First-principles data

[r2SCAN + spin-orbit coupling] SrAlO(BO3) in Pccn, conduction electrons: thermoelectric power (TEP) at room temperature with doping of 1e+18 per cubic centimetre = -408 μV/K, thermoelectric power (TEP) at room temperature with doping of 1e+19 per cubic centimetre = -216 μV/K, thermoelectric power (TEP) at room temperature with doping of 1e+20 per cubic centimetre = -72 μV/K
[r²SCAN] LaNiCu2Ga in Imm2: per-atom electron population of the occupied Cu(3d) states = 9.7, E_F-referenced center of mass of the occupied Cu 3d partial DOS = -3.18 eV, per-atom electron population of the occupied Ga(4s) states = 1.3, E_F-referenced center of mass of the occupied Ga 4s partial DOS = -6.56 eV, per-atom electron population of the occupied Ga(4p) states = 2.5, E_F-referenced center of mass of the occupied Ga 4p partial DOS = -2.96 eV
[r2SCAN with HSE06 band edges] KS2O3 in Cc, N substitutional on O, Wyckoff position 4a (0.12, 0.06, 0.44): (0/1+) charge transition level above the VBM = 1.34 eV, (0/1+) charge transition level below the CBM = 3.78 eV, (1-/0) charge transition level above the VBM = 2.15 eV, (1-/0) charge transition level below the CBM = 2.96 eV
[r²SCAN] Na2Cu2ZrS4 in C2/m: electron DOS mass m_de = 0.65 m_e, N_C (300 K) = 1.3e+19 cm⁻³, energy separation between the two lowest conduction bands = 1.50 eV, effective hole mass = 0.83 m_e, hole density-of-states effective mass = 1.6 m_e, effective density of states for holes at room temperature = 5e+19 cm⁻³
[MS2] Sr2PdSe in R-3m: theoretical direct band gap = 0.676 eV
[r²SCAN] SrCoGa2 in Cmcm: Sr 4d partial density of states at the Fermi level per eV per Sr atom = 0.37, Co 3d partial density of states at the Fermi level per eV per Co atom = 0.85, Ga 4s partial density of states at the Fermi level per eV per Ga atom = 0.029, Ga 4p partial density of states at the Fermi level per eV per Ga atom = 0.34
[r2SCAN with HSE06 band edges] thortveitite (Sc2Si2O7) in C2/m, Cl on O's site, site 2c at 0 0 0.5: emission FWHM at room temperature for hole capture in charge state 0 = 0.68 eV
[WC] Pb2ScBiO6 in Fm-3m, on the lattice of Pb2ScNbO6: theoretical bandgap energy = 2.45 eV
[r2SCAN + spin-orbit coupling] Zr3Ni4Ge4 in Immm (remark: The undoped crystal's own electrons and holes change the coefficient by 10 μV/K or more up to 10²⁰ per cm³ at 300 K, up to 10²¹ at 600 K and up to 10²¹ at 900 K, and the second set's often at heavier doping and lower temperature too. Those values hang on the overlap, and on giving electrons and holes the same relaxation time. HSE06 gives these bands no gap): thermoelectric power of the undoped crystal at room temperature with density-of-states scattering = 81 μV/K, thermoelectric power of the undoped crystal at 600 K with density-of-states scattering = 62 μV/K, thermoelectric power of the undoped crystal at 900 K with density-of-states scattering = 38 μV/K
[HSE] A-type Nd2O3 (remark: 4f levels left out): theoretical E_g (direct) = 5.67 eV [lab value: Nd2O3 (C-form, Ia-3): optical gap = 4.0 eV (film, 298 K, UV absorption edge)]
[r2SCAN+U] Cs2Pu3O6 in C2/m: net μ_spin (SOC) = 13.56 μB per formula unit
[r²SCAN] Pd2In in Pnma: √⟨u²⟩ per Cartesian component for Pd at 0 K = 0.039 angstrom, √⟨u²⟩ per Cartesian component for In at 0 K = 0.037 angstrom